Formula	Symmetry	Theory	Result
Sr6Pt2Ag	P-31m, No. 162	DFT-r2SCAN	per-atom electron population of the occupied Pt(5d) states 9.6; normalized first moment of the occupied Pt 5d projected density of states about EF -2.89 eV; per-atom electron population of the occupied Ag(4d) states 9.9; normalized first moment of the occupied Ag 4d projected density of states about EF -4.99 eV
MgMnI4	R-3m, No. 166	r²SCAN+U+rVV10	per-atom electron population of the occupied Mn(3d) states 5.2; barycentre of the filled part of the Mn 3d band referenced to the valence band edge Ev -3.92 eV; per-atom electron population of the occupied I(5p) states 5.6; barycentre of the filled part of the I 5p band referenced to the valence band edge Ev -2.00 eV
Co2IrSb6	P-31m, No. 162	DFT-r2SCAN	per-atom electron population of the occupied Sb(5p) states 3.2; normalized first moment of the occupied Sb 5p projected density of states about EF -3.05 eV
BaCuSb	P-6m2	r²SCAN+rVV10	per-atom electron population of the occupied Ba(5p) states 6.0; normalized first moment of the occupied Ba 5p projected density of states about EF -14.15 eV; per-atom electron population of the occupied Cu(3d) states 9.8; normalized first moment of the occupied Cu 3d projected density of states about EF -3.18 eV; per-atom electron population of the occupied Sb(5s) states 1.7; normalized first moment of the occupied Sb 5s projected density of states about EF -9.60 eV
garnet-type Na1.5Li1.5CrF6	-	r²SCAN+U	per-atom electron population of the occupied Cr(3d) states 3.9; barycentre of the filled part of the Cr 3d band referenced to the valence band edge Ev -1.98 eV; per-atom electron population of the occupied F(2p) states 5.7; barycentre of the filled part of the F 2p band referenced to the valence band edge Ev -3.53 eV
IrPt3Ge4	Pm	DFT-r2SCAN	per-atom electron population of the occupied Ge(4p) states 2.7; normalized first moment of the occupied Ge 4p projected density of states about EF -4.65 eV
Y3Mg3Pt2Ga	P-62m	DFT-r2SCAN	per-atom electron population of the occupied Ga(4p) states 3.4; normalized first moment of the occupied Ga 4p projected density of states about EF -2.13 eV
LiBaScBr6	P-31c, No. 163	r²SCAN+rVV10	per-atom electron population of the occupied Ba(5p) states 6.0; barycentre of the filled part of the Ba 5p band referenced to the valence band edge Ev -11.22 eV; per-atom electron population of the occupied Sc(3d) states 1.5; per-atom electron population of the occupied Br(4p) states 5.6; barycentre of the filled part of the Br 4p band referenced to the valence band edge Ev -1.18 eV
TlGaCl5	P-1, No. 2	r²SCAN+rVV10	per-atom electron population of the occupied Tl(6s) states 1.5; barycentre of the filled part of the Tl 6s band referenced to the valence band edge Ev -3.62 eV; per-atom electron population of the occupied Tl(6p) states 0.9; per-atom electron population of the occupied Ga(4s) states 0.9; barycentre of the filled part of the Ga 4s band referenced to the valence band edge Ev -7.71 eV; per-atom electron population of the occupied Ga(4p) states 1.5
Zr3Ir2PdZn3	P-62m, No. 189	DFT-r2SCAN	per-atom electron population of the occupied Zn(3d) states 9.9; normalized first moment of the occupied Zn 3d projected density of states about EF -7.29 eV
Cs4GeTe6	P21/c, No. 14	r²SCAN+rVV10	per-atom electron population of the occupied Cs(5p) states 6.0; barycentre of the filled part of the Cs 5p band referenced to the valence band edge Ev -8.54 eV; per-atom electron population of the occupied Ge(4s) states 1.4; barycentre of the filled part of the Ge 4s band referenced to the valence band edge Ev -9.07 eV; per-atom electron population of the occupied Ge(4p) states 2.5; per-atom electron population of the occupied Te(5s) states 1.8
Sc4V2Al3C3	C2/c, No. 15	DFT-r2SCAN	per-atom electron population of the occupied C(2p) states 3.4; normalized first moment of the occupied C 2p projected density of states about EF -3.07 eV
Mg9Pd11Ga4	Cmmm, No. 65	DFT-r2SCAN	per-atom electron population of the occupied Pd(4d) states 9.5; normalized first moment of the occupied Pd 4d projected density of states about EF -3.41 eV; per-atom electron population of the occupied Ga(4s) states 1.2; normalized first moment of the occupied Ga 4s projected density of states about EF -7.35 eV; per-atom electron population of the occupied Ga(4p) states 2.6; normalized first moment of the occupied Ga 4p projected density of states about EF -3.61 eV
CsAg2BiS3	P21/c	r²SCAN+rVV10	per-atom electron population of the occupied Bi(6p) states 2.2; per-atom electron population of the occupied S(3p) states 4.9; barycentre of the filled part of the S 3p band referenced to the valence band edge Ev -2.47 eV
Cs2Li2USe4	C2/m, No. 12	r²SCAN+rVV10	per-atom electron population of the occupied Cs(5p) states 6.0; barycentre of the filled part of the Cs 5p band referenced to the valence band edge Ev -8.81 eV; per-atom electron population of the occupied U(6d) states 2.4; per-atom electron population of the occupied U(5f) states 2.9; barycentre of the filled part of the U 5f band referenced to the valence band edge Ev -0.60 eV; per-atom electron population of the occupied Se(4p) states 4.9
LaY2In2	Cmcm	DFT-r2SCAN	per-atom electron population of the occupied In(5s) states 1.2; normalized first moment of the occupied In 5s projected density of states about EF -5.55 eV; per-atom electron population of the occupied In(5p) states 2.2; normalized first moment of the occupied In 5p projected density of states about EF -1.74 eV
manganese(IV) oxide (MnO2)	I4/m, No. 87	r²SCAN+U	per-atom electron population of the occupied Mn(3d) states 4.8; barycentre of the filled part of the Mn 3d band referenced to the valence band edge Ev -4.03 eV; per-atom electron population of the occupied O(2p) states 4.9; barycentre of the filled part of the O 2p band referenced to the valence band edge Ev -3.09 eV
V4MoIr5	P4/mmm	DFT-r2SCAN	per-atom electron population of the occupied V(3d) states 3.8; normalized first moment of the occupied V 3d projected density of states about EF -2.33 eV; per-atom electron population of the occupied Mo(4d) states 5.2; normalized first moment of the occupied Mo 4d projected density of states about EF -3.03 eV; per-atom electron population of the occupied Ir(5d) states 7.9; normalized first moment of the occupied Ir 5d projected density of states about EF -3.61 eV
LiMgF3	R3c, No. 161	DFT-r2SCAN	per-atom electron population of the occupied F(2p) states 5.8; barycentre of the filled part of the F 2p band referenced to the valence band edge Ev -1.21 eV
RbBa2ReN4	P21, No. 4	DFT-r2SCAN	per-atom electron population of the occupied N(2p) states 4.3; barycentre of the filled part of the N 2p band referenced to the valence band edge Ev -1.70 eV
Na2Tl3InBr6	C2/m, No. 12	r²SCAN+rVV10	per-atom electron population of the occupied Tl(6s) states 1.9; barycentre of the filled part of the Tl 6s band referenced to the valence band edge Ev -4.54 eV; per-atom electron population of the occupied Tl(6p) states 0.8; per-atom electron population of the occupied In(5s) states 1.9; barycentre of the filled part of the In 5s band referenced to the valence band edge Ev -2.66 eV; per-atom electron population of the occupied In(5p) states 0.9
Ce3PdPt2InSn2	Amm2, No. 38	DFT-r2SCAN	per-atom electron population of the occupied Pt(5d) states 8.9; normalized first moment of the occupied Pt 5d projected density of states about EF -3.53 eV; per-atom electron population of the occupied In(5s) states 1.1; normalized first moment of the occupied In 5s projected density of states about EF -5.67 eV; per-atom electron population of the occupied In(5p) states 2.1; normalized first moment of the occupied In 5p projected density of states about EF -2.39 eV
ordered Rb0.5K2.5Bi	P3m1, No. 156	r²SCAN+rVV10	per-atom electron population of the occupied Bi(6p) states 4.7; barycentre of the filled part of the Bi 6p band referenced to the valence band edge Ev -0.35 eV
Zr6ZnBi	Pm-3, No. 200	DFT-r2SCAN	per-atom electron population of the occupied Zr(4d) states 3.2; normalized first moment of the occupied Zr 4d projected density of states about EF -1.42 eV; per-atom electron population of the occupied Zn(3d) states 9.9; normalized first moment of the occupied Zn 3d projected density of states about EF -6.86 eV; per-atom electron population of the occupied Bi(6s) states 1.6; normalized first moment of the occupied Bi 6s projected density of states about EF -11.98 eV